DFT results

[a dielectric-dependent hybrid + SOC] BaTiO3/NaTaO3 heterojunction grown on BaTiO3(001): valence-band edge of BaTiO3 above that of NaTaO3 = 0.388 eV, calculated bandgap of BaTiO3 = 3.187 eV, calculated bandgap of NaTaO3 = 4.054 eV
[HSE06 + SOC] GaN/AlxGa1−xN (x = 0.1875) heterojunction grown on GaN(10−10) (remark: this method failed a lab check: barrier for holes): valence-band edge of GaN above that of Al0.1875Ga0.8125N = 0.098 eV
[a dielectric-dependent hybrid + SOC] β-Al1.25In0.25Ga0.5O3/β-In0.25Ga1.75O3 on β-In0.25Ga1.75O3(010) (remark: this method failed a lab check: barrier for holes): valence-band edge of β-Al1.25In0.25Ga0.5O3 above that of β-In0.25Ga1.75O3 = -0.089 eV
[HSE06 + SOC] InAs/ZnSe1−xTex (x = 0.875) heterojunction grown on InAs(110): valence-band edge of InAs above that of ZnSe0.125Te0.875 = 0.157 eV, calculated bandgap of InAs = 0.300 eV, calculated bandgap of ZnSe0.125Te0.875 = 1.796 eV
[a dielectric-dependent hybrid + SOC] AgNbO3/SrHf0.75Ti0.25O3 on SrHf0.75Ti0.25O3(001): valence-band edge of AgNbO3 above that of SrHf0.75Ti0.25O3 = 1.104 eV, calculated bandgap of AgNbO3 = 2.204 eV, calculated bandgap of SrHf0.75Ti0.25O3 = 4.862 eV
[HSE06 + SOC] Ge/In0.125Al0.875P0.625Sb0.375 heterojunction grown on Ge(110): valence-band edge of Ge above that of In0.125Al0.875P0.625Sb0.375 = 0.639 eV, calculated bandgap of Ge = 0.716 eV, calculated bandgap of In0.125Al0.875P0.625Sb0.375 = 1.183 eV
[HSE06 + SOC] Zn0.1875Cd0.125Mg0.6875S0.75Se0.25/In0.0625Al0.4375Ga0.5As heterojunction grown on Ge(110): valence-band edge of Zn0.1875Cd0.125Mg0.6875S0.75Se0.25 above that of In0.0625Al0.4375Ga0.5As = -1.75 eV, calculated bandgap of Zn0.1875Cd0.125Mg0.6875S0.75Se0.25 = 3.47 eV, calculated bandgap of In0.0625Al0.4375Ga0.5As = 1.85 eV
[a dielectric-dependent hybrid + SOC] AgSbO3/La0.5Y0.5Al0.5Sc0.5O3 heterojunction grown on La0.5Y0.5Al0.5Sc0.5O3(001): valence-band edge of AgSbO3 above that of La0.5Y0.5Al0.5Sc0.5O3 = 0.807 eV, calculated bandgap of AgSbO3 = 1.071 eV, calculated bandgap of La0.5Y0.5Al0.5Sc0.5O3 = 6.740 eV
[HSE06 + SOC] In0.4375Al0.4375Ga0.125As0.25P0.75/InP heterojunction grown on InP(001): valence-band edge of In0.4375Al0.4375Ga0.125As0.25P0.75 above that of InP = 0.038 eV, calculated bandgap of In0.4375Al0.4375Ga0.125As0.25P0.75 = 1.730 eV, calculated bandgap of InP = 1.384 eV
[HSE06 + SOC] HgxMg1−xS (x = 0.5)/GaAs1−xPx (x = 0.5) heterojunction grown on Ge(110): valence-band edge of Hg0.5Mg0.5S above that of GaAs0.5P0.5 = -1.136 eV, calculated bandgap of Hg0.5Mg0.5S = 2.008 eV, calculated bandgap of GaAs0.5P0.5 = 1.643 eV
[a dielectric-dependent hybrid + SOC] SrSnO3/KTaxNb1−xO3 (x = 0.25) heterojunction grown on KTaO3(001): valence-band edge of SrSnO3 above that of KTa0.25Nb0.75O3 = -0.618 eV, calculated bandgap of SrSnO3 = 4.530 eV, calculated bandgap of KTa0.25Nb0.75O3 = 3.022 eV